{"formula": "Cs2NaNF6", "sg": "Fm-3m, no. 225", "case": "under 9 GPa", "xc": "HSE", "computed energy band gap [eV]": 4.3}
{"formula": "BaGaF5", "sg": "P21, no. 4", "xc": "r²SCAN", "computed energy band gap [eV]": 7.0}
{"formula": "BaScHS2", "sg": "P4/mmm, no. 123", "xc": "HSE", "computed energy band gap [eV]": 2.3}
{"formula": "C18H22MgO14", "sg": "P-1, no. 2", "xc": "r²SCAN+rVV10", "computed energy band gap [eV]": 3.4}
{"formula": "Sc2CoAlGe", "sg": "C2/m, no. 12", "xc": "SG4", "computed energy band gap [eV]": 0.0}
{"formula": "hexagonal mercuric oxide", "case": "(11-20) in-plane biaxial strain of +3%", "xc": "HSE06+D3(BJ)", "computed energy band gap [eV]": 2.8, "experiment": "unstrained HgO (Pnma): band gap = 2.19 eV (photoconductivity)"}
{"formula": "Bi2MgRhO6", "sg": "P21/c", "xc": "HSE", "computed energy band gap [eV]": 0.6}
{"formula": "Rb2PbBe2F8", "sg": "R-3m, no. 166", "xc": "r²SCAN", "computed energy band gap [eV]": 6.2}
{"formula": "copper nitride (Cu3N)", "sg": "Pm-3m, no. 221", "case": "at the r2SCAN geometry", "xc": "mBJ", "computed energy band gap [eV]": 0.3, "experiment": "band gap = 1.75 eV"}
{"formula": "La2AsCl2", "sg": "R-3m", "xc": "vdW-DF3-opt2", "computed energy band gap [eV]": 0.0}
{"formula": "cobalt phosphosulfide (CoPS)", "sg": "Pmn21, no. 31", "xc": "GGA-PBEsol", "remark": "doubtful: the gap is so narrow that the bands may be crossed or inverted", "computed energy band gap [eV]": 0.1, "experiment": "CoPS (pyrite-type derivative, tetragonal): band gap = 0.4 eV (298 K)"}
{"formula": "SrSn4Te5", "sg": "Immm, no. 71", "xc": "r²SCAN+rVV10", "computed energy band gap [eV]": 0.5}